Computed values

TiGeO4 in Cmmm, neutral O vacancy, O-rich
functional: r²SCAN
defect formation energy: 4.51 eV